DFT results

Calculations on 1T-vanadium disulfide with r2SCAN+rVV10 yield an orbital-resolved DOS at E_F for V 3d (eV⁻¹ per V atom) of 0.38 and an orbital-resolved DOS at E_F for S 3p (eV⁻¹ per S atom) of 0.031.

With r2SCAN meta-GGA, we obtain for TcNa2Cl2F4 [No. 12] an enthalpy of formation of -2.3 eV/atom.

With HSE06 hybrid DFT, we obtain for Co6Zn4MgO16 [No. 8] a computed E_g of 1.5 eV.

With r2SCAN meta-GGA, we obtain for Heusler Ni2HfAl [Fm-3m] a density ρ of 9.72 g/cm^3, an energy above the lowest-energy combination of other phases of 17 meV/atom, a cohesion energy of 5.45 eV/atom and a Fermi-level density of states of 0.67 per eV per atom.

With HSE06 hybrid DFT, we obtain for BiAgCaBa [No. 216] a computed E_g of 0.2 eV.

Calculations on MoHf5N6(10-10) surface [No. 189] (4.6 Å film) with rev-vdW-DF2 yield a near-Fermi-level density of states (DOS, window half-width ≈ 0.2 eV) of 0.690 states/eV per atom.

Calculations on Sr9Ni7O21 [P1] with r2SCAN+U yield a computed nonpolar reference bandgap of 1.29 eV.

With r2SCAN+rVV10 shifted to the HSE06 gap, we obtain for C6H13Cl2NO2PtS [P-1] a long-wavelength limit of the optical refractive index n_∞ of 1.76, a high-frequency dielectric constant of 3.11, a refractive index at 589 nm of 1.79, a long-wavelength birefringence of 0.101, a Δn(589 nm) of 0.115 and an Abbe value of 34.

Calculations on BaSeF [C2/m] with r2SCAN+rVV10 yield a B_0 of 47 GPa.

With r2SCAN with HSE06 band edges, we obtain for Ta vacancy in ZnTa2O6 [Pbcn] (site 4c at 0 0.78 0.25) a (2+/3+) charge transition level above the VBM of 1.03 eV, a (2+/3+) charge transition level below the CBM of 3.62 eV, a (1−/0) charge transition level above the VBM of 1.62 eV, a (1−/0) charge transition level below the CBM of 3.03 eV, a (5−/1−) charge transition level above the VBM of 1.66 eV and a (5−/1−) charge transition level below the CBM of 2.99 eV.

Calculations on holes in NaAl(CO3)(OH)2 (dihydroxyaluminum sodium carbonate) [No. 74] with r2SCAN+SOC (remark: The holes are so heavy that they may hop rather than move in bands, which the calculation assumes) yield a max. power factor/τ (T = 300 K) of 10 ×10¹⁰ W/(m K² s), a max. power factor/τ (T = 600 K) of 11 ×10¹⁰ W/(m K² s) and a max. power factor/τ (T = 900 K) of 9.0 ×10¹⁰ W/(m K² s).

Calculations on CeHO [No. 129] with HSE06 hybrid DFT yield a computed E_g of 2.0 eV.

With r2SCAN meta-GGA, we obtain for Bi3AsO7 [C2221] a m*_DOS (electrons) of 0.54 mₑ, a conduction band effective density of states N_c at 300 K of 1e+19 cm⁻³, a spacing of the two lowest CBs of 0.52 eV, a m_h* of 1.5 mₑ, a valence-band density-of-states effective mass of 3.0 mₑ and a hole effective density of states (Nv) at 300 K of 1.3e+20 cm⁻³.

Calculations on Ga3PdCa2 [No. 8] with r2SCAN meta-GGA yield an average Bader charge of Ca of 1.37 e, an average Bader charge of Pd of -1.19 e and an average Bader charge of Ga of -0.52 e.

Calculations on Ti2Se3Te [No. 187] (-2.4% uniaxial strain along [0001]) with r2SCAN+D3(BJ) yield a near-Fermi-level density of states (DOS, window half-width ≈ 0.4 eV) of 0.542 states/eV per atom and an applied uniaxial stress (σ > 0 for tension) of -1.070 GPa.

With r2SCAN meta-GGA, we obtain for Ni4La11Ge6 [No. 12] a g(E_F) of 0.52 per eV per atom.

Calculations on IrSb3S6 [No. 11] with r2SCAN+rVV10 yield an enthalpy of formation of -0.3 eV/atom.

With HSE06 hybrid DFT, we obtain for the (11-20) surface of CaZnGe [P63/mmc] (4.2 Å film) a surface electron affinity χ of 3.0 eV.

Calculations on Ag2BaSiSe2S2 [No. 5] with r2SCAN+rVV10 yield a Si–S nearest-neighbor distance of 2.12 Å, a Si–Se nearest-neighbor distance of 2.28 Å, an Ag–S nearest-neighbor distance of 2.53 Å, an Ag–Se nearest-neighbor distance of 2.56 Å and a Ba–S nearest-neighbor distance of 3.28 Å.

With r2SCAN meta-GGA, we obtain for AlIr3Y3 [No. 63] a ratio of absorption cross-section to particle volume for a small sphere suspended in water at wavelengths of 400 to 700 nm of 17 μm²/μm³ and a ratio of absorption cross-section to particle volume for a small sphere suspended in water at wavelengths of 700 to 1350 nm of 5.0 μm²/μm³.

With r2SCAN+rVV10, we obtain for YAt2Br [No. 12] an Y 4d orbital occupancy per atom of 1.7, an At 6p orbital occupancy per atom of 5.3, an occupied At 6p band center relative to the valence band maximum of -1.54 eV, a Br 4p orbital occupancy per atom of 5.4 and an occupied Br 4p band center relative to the valence band maximum of -2.84 eV.

Calculations on AgAlTe2 (silver aluminum telluride) [No. 122] (+1.6% biaxial strain in the (110) plane, other dimensions held) with r2SCAN meta-GGA (remark: without LO-TO splitting) yield a maximum zone-center phonon frequency (no LO-TO splitting) of 303 1/cm.

With DD-PBE0, we obtain for a Sn atom occupying a Fe lattice site (Sn_{Fe}) in W2FeLiO8 [No. 15] (1 in 4) (remark: not the ground state) a computed maximum gap around the Fermi energy of 2.218 eV, a computed electronic gap between occupied and empty levels of 0.000 eV, a total magnetization of the cell of 14 μB and a maximum local spin moment of 3.988 μB.

Calculations on melt-quenched amorphous Te-As-Se (22 at.% As and 12 at.% Se, balance Te) with r2SCAN with HSE06's shift (remark: a learned potential made the glass; this method failed a lab check: Tauc gap, between like materials) yield a computed Tauc-plot optical bandgap of 0.544 eV.